DFT results

Task: estimate the r²SCAN+rVV10 result for HfSeTe (space group No. 156).
Answer: E above hull 8 meV/atom, cohesive energy of the solid 5.22 eV atom⁻¹, DOS at the Fermi level 0.03 per eV per atom, γ_band 0.24 mJ/(mol K²), mass per unit volume 7.60 g/cc and formation energy with SOC -1.251 eV atom⁻¹

Task: estimate the r²SCAN+rVV10, harmonic result for HgInAsSe (space group R3m).
Answer: r2SCAN ratio of the top to the bottom of the first phonon gap (1 if gapless) 1.11, zero-point energy (ZPE) calculated with r2SCAN 23.0 meV/atom and vib. entropy (298 K, r2SCAN) 180.4 J/(mol K)